DFT results

We ran r2SCAN + SOC on holes in CdZnTe2 (R3m) and found that its Seebeck coefficient at 900 K and a carrier concentration of 1e+18 cm⁻³ is 602 uV/K, its Seebeck coefficient at 900 K and a carrier concentration of 1e+19 cm⁻³ is 412 uV/K, its Seebeck coefficient at 900 K and a carrier concentration of 1e+20 cm⁻³ is 229 uV/K and its Seebeck coefficient at 900 K and a carrier concentration of 1e+21 cm⁻³ is 86 uV/K.

We ran r2SCAN+rVV10 with HSE06 band edges on a P dopant on a S site in cinnabar (HgS) (P3₂21, trigonal) and found that its unpaired-electron count n_unp at a net charge of +3 is 0.00, its unpaired-electron count n_unp at a net charge of +2 is 1, its unpaired-electron count n_unp at a net charge of +1 is 0.00, its unpaired-electron count n_unp at a net charge of 0 is 1 and its unpaired-electron count n_unp at a net charge of -1 is 0.00.

We ran DFT (r2SCAN) on tetragonal Ni₁₄WTa (P4/mmm, tetragonal) and found that its on-site magnetic moment m_Ta is -0.05 μB and its on-site magnetic moment m_W is -0.06 μB.

When a N dopant on an O site in a-SrTiO (atomic ratio Sr:Ti:O = 20:20:60) (arithmetic mean over sites) is calculated with DFT (r2SCAN) (remark: the same calculation in HSE06 failed its lab check; a learned potential made the glass), the transition level ε(+/0) measured from the VBM is 1.68 eV, the transition level ε(0/−) measured from the VBM is 1.34 eV and the transition level ε(+/−) measured from the VBM is 1.51 eV.

We ran DFT (r2SCAN) on CaSc3Au4 (R-3m) and found that its zz component of the Ca electric-field-gradient tensor in its principal axis system is -0.37 ×10²¹ V/m², its ηQ(Ca) is 0.00, its absolute value of the nuclear quadrupole coupling constant of calcium is 0.364 MHz and its frequency of the uppermost Ca NQR line is 0.078 MHz.

When the (100) surface of monoclinic BaAs₃ (C2/m, monoclinic) (As-terminated, with 2 As beneath) is calculated with r2SCAN+rVV10, the average surface stress (fxx + fyy)/2 (positive in tension) is 1.1 N/m.

When tetragonal Lu₂Ba₃Se₆ (I4/mmm, tetragonal) is calculated with DFT (r2SCAN), the lowest zone-center optical phonon frequency (negative if imaginary) is 26.64 1/cm, the ε∞ (isotropic average) is 5.325 and the long-wavelength refractive index n∞ averaged over polarisation directions is 2.308.

We ran DFT (r2SCAN) on orthorhombic K₃Rb₃Te₂F₂ (Fmmm, orthorhombic) and found that its εs is 9.0.

We ran DFT (r2SCAN) on tetragonal Ga₅Ag (P4/mmm, tetragonal) and found that its unscreened Drude ħω_p is 10.37 eV, its lowest principal unscreened plasma frequency is 8.36 eV, its lowest plasmon frequency is 13.61 eV, its −Re(ε)/Im(ε) at a wavelength of 633 nm is 2.0, its solar energy absorption of an opaque layer is 10 % and its light transmittance τv of a 10 nm layer is 9 %.

When orthorhombic ZnHgBeSe₃ (Imm2, orthorhombic) (constrained to the BeHgZnS₃ lattice) is calculated with PET-OMat-S (machine-learned potential) (remark: without LO-TO splitting), the maximum zone-center phonon frequency (no LO-TO splitting) is 549 1/cm.

When orthorhombic Co₅CrTi₆ (Cmmm, orthorhombic) is calculated with DFT (r2SCAN), the stiffness coefficient c44 is 78.7 GPa, the stiffness coefficient c55 is 79.5 GPa and the stiffness coefficient c66 is 93.0 GPa.

When NbRuSi (Pnma) is calculated with DFT (r2SCAN), the Nb 4d contribution to N(EF) in states per eV per Nb atom is 0.99, the Ru 4d contribution to N(EF) in states per eV per Ru atom is 0.82 and the Si 3p contribution to N(EF) in states per eV per Si atom is 0.14.